Calculated properties

r2SCAN meta-GGA predicts that Br2CsMn2Sb [Cmm2] has a unit cell volume (144 atoms) of 4421 Å³.
OFR2 predicts that HfPt2Zn [P4/mmm] has a unit-cell volume (Z = 1) of 63.30 Å³.
r2SCAN meta-GGA gives AlGa2MnSe6 [C2/c] a cell volume V of 903.2 Å³ and a number of atoms in the cell of 40.
r2SCAN meta-GGA gives MgCu2-type V2Zr a unit cell volume (Z = 8) of 408.5 Å³.
r2SCAN meta-GGA gives CsYMo2O8 [P2/c] a volume of the unit cell of 388.6 Å³ and a number of atoms in the cell of 24.
r2SCAN meta-GGA predicts that AgH2I4Rb [I222] has a volume of the conventional unit cell of 558.0 Å³ and a number of atoms in the cell of 16.
DFT (PBEsol) predicts that Ta2TiW [Immm] has a unit cell volume of 134.2 Å³, a number of formula units Z of 2 and a volume per atom of 16.78 Å³.
PET-OMat-S (machine-learned potential) gives AuCo5Sn6 [P-3m1] a cell volume (12 atoms) of 218.8 Å³ and a volume per atom of 18.24 Å³.
r2SCAN+U gives GaIrO8V2 [Cm] a unit cell volume (24 atoms) of 242.9 Å³.
r2SCAN+U gives Cu5FeO8 [P-1] a unit cell volume (14 atoms) of 150.8 Å³.
HSE06 hybrid DFT predicts that Au2ZnGeTe4 [I-4] has a volume of the conventional unit cell of 478.4 Å³ and a number of formula units Z of 2.
SevenNet-0 (machine-learned potential) gives Cd2MgS3 [P3m1] a unit-cell volume of 151.1 Å³ and a number of atoms in the cell of 6.